Calculated properties

When AuPaRu2 in #123 is calculated with DFT-r2SCAN, the Pa 6d electron count per atom (filled states) is 3.2, the occupied Pa 6d band center relative to the Fermi level is -3.27 eV, the Pa 5f electron count per atom (filled states) is 1.7, the occupied Pa 5f band center relative to the Fermi level is -1.71 eV, the Ru 4d electron count per atom (filled states) is 7.2 and the occupied Ru 4d band center relative to the Fermi level is -2.12 eV.

When ZnGa6Al12 in R-3 is calculated with DFT-r2SCAN, the principal EFG component Vzz at the Zn site is -1.52 ×10²¹ V/m², the asymmetry parameter of the electric field gradient at Zn is 0.00, the absolute value of the nuclear quadrupole coupling constant of zinc is 4.47 MHz, the position of the highest-frequency peak in the zinc NQR spectrum is 1.34 MHz, the principal EFG component Vzz at the Ga site is 2.52 ×10²¹ V/m² and the asymmetry parameter of the electric field gradient at Ga is 0.66.

When B2FeTa2 in #127 is calculated with DFT-r2SCAN, the volumetric mass density is 12.96 g cm⁻³, the decomposition energy ΔEd (compound minus competing phases) is -10 meV atom⁻¹, the E_coh per atom is 7.31 eV/atom and the DOS at EF is 0.33 per eV per atom.

We ran DFT-r2SCAN on AsCaOSc in #51 and found that its average Bader charge of Ca is 1.49 e, its average Bader charge of Sc is 1.82 e, its average Bader charge of As is -1.86 e and its average Bader charge of O is -1.45 e.

We ran r2SCAN+U on AgCuO8Pu2 in #2 and found that its principal EFG component Vzz at the Ag site is 4.11 ×10²¹ V/m², its asymmetry parameter of the electric field gradient at Ag is 0.94, its principal EFG component Vzz at the Cu site is -12.2 ×10²¹ V/m², its asymmetry parameter of the electric field gradient at Cu is 0.10, its absolute value of the nuclear quadrupole coupling constant of copper is 64.7 MHz and its position of the highest-frequency peak in the copper NQR spectrum is 32.4 MHz.

When Au4CsCu in #65 is calculated with DFT-r2SCAN, the total magnetic moment per atom is 0.00 μB per atom.

When a Co-for-Si substitution in sinoite (disilicon dinitride oxide) is calculated with r2SCAN with HSE06 band edges, the number of unpaired electrons per defect of charge +1 is 0.00, the number of unpaired electrons per defect of charge 0 is 5, the number of unpaired electrons per defect of charge -1 is 4 and the number of unpaired electrons per defect of charge -2 is 3.

We ran DFT-PBEsol on Cd2InNaS3Se in #8 and found that its atomic volume is 26.3 Å³ per atom.